DFT results

SrGaTaS5 (space group C2/c) was studied in r2SCAN+D3(BJ), where its cell volume V (Z = 4) equals 735.4 Å³ and its volume per atom equals 22.98 Å³.
defect chalcopyrite CdGa2Se4 (space group I-4) was studied in HSEsol, where its unit-cell volume equals 353.1 Å³ and its number of formula units Z equals 2.
Within r2SCAN+D3(BJ), PdSnS4 (space group C2/m) is found to have a unit cell volume (Z = 2) of 246.3 Å³.
Within r2SCAN, ScPt2Sn (space group Fm-3m) is found to have a volume of the conventional unit cell of 283.5 Å³ and a number of formula units Z of 4.
Within r2SCAN, K3Li2RuF9 (space group P-3m1) is found to have a volume of the conventional unit cell of 201.3 Å³, a number of formula units Z of 1 and a volume per atom of 13.42 Å³.
Si3C (space group P-4m2) was studied in r2SCAN, where its conventional cell volume equals 58.79 Å³ and its number of atoms in the cell equals 4.
Within LDA, CdAlAsSe (space group R3m) is found to have a unit cell volume (hexagonal axes, 12 atoms) of 292.4 Å³.
Within HSE06, Y2Si2O7 (space group P43212) is found to have a conventional cell volume of 534.4 Å³ and a number of atoms in the cell of 44.
Within PET-OMat-S (machine-learned potential), Rb2Cs2PCl (space group R-3m) is found to have a unit cell volume (hexagonal axes, Z = 3) of 876.6 Å³.
Within EAM (force field), Ni2AuCu8 (space group C2/m) is found to have a unit cell volume of 266.7 Å³ and a number of formula units Z of 2.
LaGa6Al (space group P4/mmm) was studied in HISS, where its unit cell volume (8 atoms) equals 159.9 Å³ and its volume per atom equals 19.99 Å³.
PdPt2AgO6 (space group Cmmm) was studied in PET-MAD-S 1.6 (machine-learned potential), where its conventional cell volume (Z = 2) equals 232.5 Å³.
monoclinic BaBiO3 (space group C2/m) was studied in PET-OMAD-S (machine-learned potential), where its cell volume V (20 atoms) equals 328.3 Å³ and its volume per atom equals 16.41 Å³.
CsRbHOCl (space group Cm) was studied in r2SCAN, where its unit cell volume (10 atoms) equals 268.3 Å³ and its volume per atom equals 26.83 Å³.
BaSc2Te4 (space group Cccm) was studied in PBEsol, where its conventional cell volume (Z = 4) equals 1035 Å³.
Within MACE-MPA-0 (machine-learned potential), Ca2SnO4 (space group Pbam) is found to have a unit-cell volume (Z = 2) of 189.1 Å³ and a volume per atom of 13.50 Å³.
YZn (space group Cmcm) was studied in PET-OMat-S (machine-learned potential), where its cell volume V (8 atoms) equals 187.7 Å³.
Within r2SCAN, Ag2InGaSe4 (space group I-4) is found to have a volume of the unit cell of 423.3 Å³, a number of formula units Z of 2 and a volume per atom of 26.45 Å³.
Within TPSS, Mg2CoAl (space group P63/mmc) is found to have a unit-cell volume (Z = 2) of 132.7 Å³.
Within TPSS, CsAlBiH (space group P3m1) is found to have a volume of the conventional unit cell of 123.6 Å³ and a number of atoms in the cell of 4.
BaSrCd2 (space group R3m) was studied in MACE-MPA-0 (machine-learned potential), where its cell volume V (hexagonal axes) equals 515.5 Å³ and its number of atoms in the cell equals 12.
PbClBr (space group P4/nmm) was studied in PBEsol, where its cell volume V (Z = 2) equals 179.0 Å³.
Li4Fe3Cr3Sb2O16 (space group Cm) was studied in r2SCAN, where its conventional cell volume equals 574.0 Å³ and its number of formula units Z equals 2.
CuBSi (space group P63/mmc) was studied in LDA, where its unit cell volume (6 atoms) equals 68.12 Å³.